DFT results

Within RPA@r²SCAN, ScZn2BiO6 (space group R3) is found to have an energy of formation of -1.96 eV/atom. Within r²SCAN+rVV10, Sr5P3 (space group C2/m) is found to have an electrons per atom (filled shells, P 3p) of 4.9 and a band centre from the Fermi level (filled shells, P 3p) of -2.65 eV. Within hybrid DFT (HSE06), PSe2 (space group C2/m) is found to have a theoretical band gap of 0.88 eV. Within TPSS, TaPt2 (space group I4/mmm) (remark: doubtful: it includes the strain energy of another functional's geometry) is found to have an energy of formation of -0.72 eV/atom. Within DFT (r2SCAN), Sc3SiS2 (space group Immm) is found to have a plasma energy of 4.2 eV, a root mean square Fermi speed of 0.66 ×10⁶ m/s, a coupling weighted logarithmic mean phonon energy of 27 meV, a coupling weighted root mean square phonon energy of 30 meV, a lambda times mean square phonon energy of 210 meV² and a phonon energy below which half of lambda lies of 27 meV. Within DFT (r2SCAN), the (10-10) surface plane of YMgAg (space group P-62m) (Y termination above Ag) is found to have a tensile surface stress averaged over directions of 0.5 N/m. SrIn2O4 (space group Ama2) (+0.75% biaxial strain in the (001) plane) was studied in DFT (PBEsol), where its hole mass (harmonic mean over directions) equals 1.165 m_e, its energy relative to the unstrained cell equals 0.573 meV/atom and its mean in-plane stress, positive in tension equals 0.801 GPa. Within r²SCAN+U, NiPdF6 (space group R-3) is found to have an energy of formation of -1.80 eV/atom. Within DFT (r2SCAN), TbAsS (space group Pnma) is found to have a reflectance (450 nm) of 37 %, a reflectance (550 nm) of 44 %, a reflectance (633 nm) of 48 % and a reflectance (650 nm) of 48 %. TlTaF6 (space group R-3m) was studied in G0W0+BSE, where its binding energy of the lowest direct exciton equals 2.976 eV, its energy of the lowest bright exciton equals 7.367 eV and its refractive index at 589 nm with excitons equals 1.538. Within r²SCAN with HSE06 band edges, a Ta self-interstitial in M-YTaO4 (space group C2/c) (remark: further charges may be stable) is found to have a unpaired electrons (charge +5) of 0.00, a unpaired electrons (charge +3) of 0.00, a unpaired electrons (charge +1) of 0.00, a unpaired electrons (charge 0) of 1 and a unpaired electrons (charge -1) of 0.00. Ba2CoCuN (space group P4/mmm) (on the lattice of Ba2CoAuN) was studied in LAK (remark: doubtful), where its net moment equals 0.19 μB/atom. Within DFT (r2SCAN), Na2AgPdF6 (space group P1) is found to have an effective density of valence states at 300 K of 4e+19 per cm³, a distance to the next valence band of its spin of 1.09 eV and a distance to the valence top of the other spin of 0.62 eV. The (10-10) surface plane of YbHgSn (space group P63mc) (HgSn termination above 2 Yb) was studied in DFT (r2SCAN), where its outer atoms move out from slab middle (Hg) equals 0.08 Å and its outer atoms move out from slab middle (Sn) equals 0.14 Å. Within DFT (r2SCAN), YNbO4 (space group P2/c) is found to have an elastic constant (C11) of 323 GPa, an elastic constant (C12) of 99.0 GPa, an elastic constant (C13) of 125 GPa, an elastic constant (C22) of 215 GPa, an elastic constant (C23) of 103 GPa and an elastic constant (C33) of 300 GPa. Within PET-MAD-S 1.6 (machine-learned potential), Y3Sc2AlN6 (space group P4/mmm) is found to have a lowest optical phonon at the zone centre (negative if imaginary) of -318.6 cm⁻¹. SrLaCuTe2S (space group Cmcm) was studied in HSE06 with spin–orbit coupling, where its undoped conductivity over relaxation time (a, 600 K) equals 0.00018 ×10¹⁸ per Ω m s, its undoped conductivity over relaxation time (a, 900 K) equals 0.011 ×10¹⁸ per Ω m s, its undoped conductivity over relaxation time (b, 600 K) equals 9e-05 ×10¹⁸ per Ω m s, its undoped conductivity over relaxation time (b, 900 K) equals 0.0055 ×10¹⁸ per Ω m s, its undoped conductivity over relaxation time (c, 600 K) equals 5e-05 ×10¹⁸ per Ω m s and its undoped conductivity over relaxation time (c, 900 K) equals 0.0028 ×10¹⁸ per Ω m s. Within DFT (r2SCAN), recoil-free γ-ray resonance absorption by neptunium-237 in Ba3NpN4 (space group Pmn21) is found to have an isomer shift against NpAl2 (Np) of -45 mm/s. Ca5Bi2As (space group Pnma) was studied in r²SCAN+rVV10, where its field gradient Vzz (Bi) equals 8.46 ×10²¹ V/m², its field gradient's asymmetry (Bi) equals 0.88, its quadrupole coupling size (Bi) equals 86.3 MHz, its highest NQR line (Bi) equals 13.4 MHz, its field gradient Vzz (As) equals 5.34 ×10²¹ V/m² and its field gradient's asymmetry (As) equals 0.13. stannite Cu2MgSnS4 was studied in r²SCAN with spin–orbit coupling (remark: The undoped crystal's own electrons and holes change the coefficient by 10 μV/K or more up to 10¹⁸ per cm³ at 600 K and up to 10¹⁹ at 900 K, and the second set's often at heavier doping and lower temperature too. Those values, of which some even have their sign reversed, hang on the gap, and on giving electrons and holes the same relaxation time. r2SCAN usually makes a gap too narrow. HSE06 gives these bands a gap of 1.47 eV), where its undoped Seebeck coefficient (300 K) equals -718 μV/K, its undoped Seebeck coefficient (600 K) equals -331 μV/K and its undoped Seebeck coefficient (900 K) equals -209 μV/K. Within r²SCAN+rVV10 with HSE06 band edges, a SrTl(100)/Cu2CdGeTe4(001) Schottky contact (remark: this method failed a lab check: a barrier's change between two metals on one substrate) is found to have an electron barrier of 0.14 eV and a hole barrier of 0.38 eV. Within DFT (r2SCAN), CaCuNiTe3 (space group P4/nmm) is found to have a net moment of 0.00 μB/atom. Ti3Se4 (space group P63/m) was studied in r²SCAN+rVV10, where its net moment equals 0.00 μB/atom. Within DFT (r2SCAN), the (20-1) surface of Sn5Se6 (space group C2/m) is found to have a surface energy of 0.19 J/m2. Within EAM (force field), Ag2Cu4Al (space group R3m) is found to have a shear modulus (Hill average) of 31.75 GPa, a Young's modulus (Hill average) of 87.34 GPa, an elastic constant C11 of 163.5 GPa, an elastic constant C12 of 90.74 GPa, an elastic constant C13 of 87.10 GPa and an elastic constant C33 of 197.1 GPa. Within HSE06 with spin–orbit coupling, YIrGe2 (space group Immm) is found to have a undoped conductivity over relaxation time (300 K) of 200 ×10¹⁸ per Ω m s, a undoped conductivity over relaxation time (600 K) of 200 ×10¹⁸ per Ω m s and a undoped conductivity over relaxation time (900 K) of 200 ×10¹⁸ per Ω m s. Within DFT (r2SCAN), Ba4CaIr3O12 (space group C2/m) is found to have a states at the Fermi level of 0.38 per eV per atom. Within hybrid DFT (HSE06), Ag2HgSnTe2Se2 (space group Fmm2) is found to have a theoretical least direct gap of 0.15 eV and a theoretical band gap with spin-orbit coupling of 0.00 eV. Within DFT (r2SCAN), Ba5Er2Al2ZrO13 (space group P63/mmc) is found to have an electrons per atom (filled shells, Ba 5p) of 5.9, a band centre from the valence band top (filled shells, Ba 5p) of -11.11 eV, an electrons per atom (filled shells, Er 5d) of 1.4, a band centre from the valence band top (filled shells, Er 5d) of -2.26 eV, an electrons per atom (filled shells, Al 3p) of 0.8 and a band centre from the valence band top (filled shells, Al 3p) of -2.73 eV. Within HSE06 with spin–orbit coupling, TiGeTe6 (space group C2/m) is found to have a undoped Seebeck coefficient (best conducting, 300 K) of 120 μV/K, a undoped Seebeck coefficient (best conducting, 600 K) of 78 μV/K, a undoped Seebeck coefficient (best conducting, 900 K) of 57 μV/K, a undoped Seebeck coefficient (second, 300 K) of -276 μV/K, a undoped Seebeck coefficient (second, 600 K) of -86 μV/K and a undoped Seebeck coefficient (second, 900 K) of -27 μV/K. Within DFT (PBEsol), Ba2Au4ZnGaIn2 (space group C222) is found to have an energy of formation of -0.52 eV/atom. MgMn2GaO6 (space group P1) was studied in r²SCAN+U, where its log moment slope with log volume equals 0.37 and its hydrostatic bulk modulus equals 196 GPa.